DFT results

NdIrAl₄Si₂ [P4/mmm, No. 123]; DFT-PBE; unit-cell volume (Z = 1): 146.0 Å³
Ta₂TiSi₃C₆ [P3m1, No. 156]; MACE-MPA-0 (machine-learned potential); unit-cell volume (Z = 1): 147.1 Å³; volume per atom: 12.26 Å³
AgZn2AlTe4 [I-42m]; r2SCAN+rVV10; unit-cell volume: 467.7 Å³; number of atoms in the cell: 16
Zn₃Mo₂O₈(TeO₃) [C2/m, No. 12]; r2SCAN+U; unit-cell volume: 850.7 Å³; number of atoms in the cell: 68
RbCrV₂O₇ [P2/c, No. 13]; r2SCAN+rVV10; unit-cell volume (22 atoms): 269.1 Å³
Sr5SnSb2 [Cmcm]; HSEsol; unit-cell volume (32 atoms): 1167 Å³
AgCuPdF₆ [P4₂nm, No. 102]; DFT-r2SCAN; unit-cell volume (Z = 2): 237.6 Å³; volume per atom: 13.20 Å³
Y6AsSe5 [C2/m]; DFT-r2SCAN; unit-cell volume: 578.4 Å³; number of atoms in the cell: 24
Sc₄Pd₃Pt [R-3m, No. 166]; DFT-r2SCAN; unit-cell volume (hexagonal axes): 427.4 Å³; number of atoms in the cell: 24; volume per atom: 17.81 Å³
IrRh₂ [P-3m1, No. 164]; vdW-DF2; unit-cell volume: 46.51 Å³; number of formula units Z: 1; volume per atom: 15.50 Å³
YTe [P6₃/mmc, No. 194]; DFT-PBE; unit-cell volume (4 atoms): 118.1 Å³
Ti₄CO [P2/m, No. 10]; DFT-PBEsol; unit-cell volume: 73.79 Å³; number of atoms in the cell: 6
PdNi₂Ga [P4/mmm, No. 123]; MACE-MPA-0 (machine-learned potential); unit-cell volume: 50.97 Å³; number of atoms in the cell: 4
TaWB [Cmcm, No. 63]; DFT-r2SCAN; unit-cell volume: 153.7 Å³; number of formula units Z: 4
NaCu₂Sn [P-3m1, No. 164]; r2SCAN+rVV10; unit-cell volume: 159.5 Å³; number of formula units Z: 2
KLaO₂ [P6₃/mmc, No. 194]; SevenNet-l3i5 (machine-learned potential); unit-cell volume: 152.3 Å³; number of atoms in the cell: 8
In₂Al₂N₃Sb [Pmm2, No. 25]; TM; unit-cell volume: 139.1 Å³; number of formula units Z: 1
Ta5AlSi2 [I4/mcm]; DFT-r2SCAN; unit-cell volume (Z = 4): 518.4 Å³
Cs₂MoF₆ [P-3m1, No. 164]; MACE-MPA-0 (machine-learned potential); unit-cell volume: 189.2 Å³; number of formula units Z: 1
Co₃In₂Sn₂ [Immm, No. 71]; DFT-r2SCAN; unit-cell volume (14 atoms): 235.6 Å³
ScNbO₄ [I4₁/a, No. 88]; DFT-r2SCAN; unit-cell volume: 262.2 Å³; number of atoms in the cell: 24
Rb₈CrMo₇Sb₈O₄₈ [Cm, No. 8]; DFT-r2SCAN; unit-cell volume: 2193 Å³; number of atoms in the cell: 144
Hf₂MoN₃ [P-3m1, No. 164]; PET-MAD-S 1.6 (machine-learned potential); unit-cell volume (Z = 1): 66.84 Å³; volume per atom: 11.14 Å³
Pd₂Ni₂SiGe₃ [Pm, No. 6]; PW91; unit-cell volume: 119.7 Å³; number of formula units Z: 1